First-principles data

Calculations on Hf₆V₂Ge [I4/mcm, no. 140] with r2SCAN yield a unit cell volume (Z = 4) of 717.1 Å³.

With r2SCAN+rVV10, we obtain for Pb₁₁In₆SnTe₁₂I₆ [P2, no. 3] a unit cell volume of 1288 Å³, a number of formula units Z of 1 and a volume per atom of 35.77 Å³.

Calculations on BaSi [Cmcm, no. 63] with r2SCAN yield a unit cell volume of 506.4 Å³ and a number of atoms in the cell of 16.

Calculations on Te4Se5 [P1] with SevenNet-l3i5+D3(BJ) (machine-learned potential) yield a unit cell volume (9 atoms) of 255.7 Å³.

Calculations on BeZnSi₂P₄ [Ama2, no. 40] with PET-MAD-S 1.6 (machine-learned potential) yield a unit cell volume (32 atoms) of 573.5 Å³.

Calculations on S [P3121] with PET-MAD-S 1.6 (machine-learned potential) (remark: doubtful: it relaxed to a cell whose proportions differ from the given one's by over 8%) yield a unit cell volume of 82.89 Å³ and a number of atoms in the cell of 3.

Calculations on Nb₈Pt [I4/mmm, no. 139] with r2SCAN yield a unit cell volume of 317.8 Å³ and a number of atoms in the cell of 18.

With r2SCAN, we obtain for NiVTeBr₂ [P3̄m1, no. 164] a unit cell volume of 254.4 Å³, a number of atoms in the cell of 10 and a volume per atom of 25.44 Å³.

With PBEsol, we obtain for LuRhCo [Imma, no. 74] a unit cell volume (12 atoms) of 183.3 Å³.

With vdW-DF2, we obtain for SrScIr₂Ga₂ [P3̄m1, no. 164] a unit cell volume (Z = 1) of 131.8 Å³.

Calculations on MnFeNi2 [Pmmm] with PBEsol (remark: not the ground state) yield a unit cell volume of 42.49 Å³ and a number of formula units Z of 1.

With PBEsol, we obtain for PbHgS₂ [P3m1, no. 156] a unit cell volume (Z = 1) of 118.4 Å³.

With r2SCAN, we obtain for RaNb2O6 [P21/c] a unit cell volume (18 atoms) of 258.7 Å³.

Calculations on HfZrZn₂Al [Amm2, no. 38] with r2SCAN yield a unit cell volume (10 atoms) of 175.2 Å³ and a volume per atom of 17.52 Å³.

Calculations on K₄SSe [R3̄m, no. 166] with PBEsol yield a unit cell volume (hexagonal axes) of 626.3 Å³ and a number of atoms in the cell of 18.

Calculations on Ta₃CN₂ [P6̄2m, no. 189] with TM yield a unit cell volume (6 atoms) of 65.73 Å³.